Crystal	Symmetry	Case	Theory	Remark	Result
rock-salt KH(100) with an orthorhombic Cu2GeTe3(010) overlayer	-	-	r²SCAN+rVV10	this method failed a lab check: work of separation	W_sep 0.335 J m-2
CuAu-type CuInS2	-	-	GW (G₀W₀@r²SCAN)	-	QP weight at the VBM 0.64; spectral weight of the quasiparticle peak at the CBM 0.71
CsCl-type MgRh	Pm-3m	-	DFT-r2SCAN	-	mean Mg Bader volume 5.1 Å3; mean Rh Bader volume 24.4 Å3
monoclinic C6H4N2O4	P21/c	-	r²SCAN+rVV10	-	K/μ 2.86; speed of sound (longitudinal) 3.66 km/s; shear-wave speed cs 1.79 km/s; mean acoustic wave velocity 2.01 km/s; Debye temperature TD 278 K; glass limit of κ_lat 0.87 W/m-K
K8At5Br3	R-3m	K vacancy, site 18h at 0.16 0.84 0.59	DFT-HSE06	-	(+1/-1) defect level above the top of the valence band 1.24 eV; (+1/-1) defect level below the bottom of the conduction band 2.78 eV
TiC(110) covered by CoAl(110)	-	-	r²SCAN+rVV10	-	equilibrium interfacial distance d0 1.41 Å
Si2C	P42/ncm	-	DFT-r2SCAN	-	total magnetic moment per atom 0.0 μB per atom
cubic Bi3In5O12	Ia-3d	-	r²SCAN shifted to the HSE06 gap + SOC	-	direct absorption edge (α = 10 μm⁻¹) 3.68 eV; direct contribution to the absorption coefficient at 589 nm 0.00 per μm; photovoltaic efficiency limit of a 0.5 μm film from direct optical transitions 1.5 %
tetragonal CuAlTeO6	P42nm	-	DFT-r2SCAN	-	total magnetic moment per atom 0.0 μB per atom
CaLaPt8B2	P6/mmm	-	DFT-r2SCAN	-	plasma frequency ωp 3.89 eV; rms electron group velocity at EF 5.27 ×10⁵ m/s; ρ0λ product 18.7 ×10⁻¹⁶ Ω m²; ωp,min 3.38 eV; plasma frequency along the direction where it is highest 4.75 eV; resistivity scaling figure of merit ρλ for the best axis 13.7 ×10⁻¹⁶ Ω m²
orthorhombic Na2PdO2	Cmc21	-	DFT-HSE06	-	atomic volume 13 Å3/atom
trigonal NaYCu2Sb2	P-3m1	-	DFT-r2SCAN	-	real part of the dielectric function at 633 nm 6.4; absorptive part ε2 of the complex permittivity for 633 nm light 19
tetragonal SrV4O9	P4/n	-	r²SCAN+U, with HSE06's ε∞	-	static dielectric constant κ 7
orthorhombic CoMn2O6	Cmce	-	r²SCAN+U+rVV10	-	electric field gradient (EFG) Vzz at cobalt nuclei 12.3 ×10²¹ V/m²; (Vxx − Vyy)/Vzz at the Co site 0.06; Co NQCC (absolute value) 125 MHz; highest nuclear quadrupole resonance frequency of cobalt 26.7 MHz; electric field gradient (EFG) Vzz at manganese nuclei 2.28 ×10²¹ V/m²; (Vxx − Vyy)/Vzz at the Mn site 0.02
tetragonal Pd2AuZn3	P4/mmm	-	DFT-r2SCAN	-	elastic stiffness C11 183 GPa; elastic stiffness C12 128 GPa; elastic stiffness C13 144 GPa; elastic stiffness C33 156 GPa; elastic stiffness C44 67.6 GPa; elastic stiffness C66 54.0 GPa
Zn4S2SeTe	P3m1	-	DFT-PBEsol	doubtful: the gap is so narrow that the bands may be inverted	hole conductivity effective mass (directional harmonic mean) 0.266 m0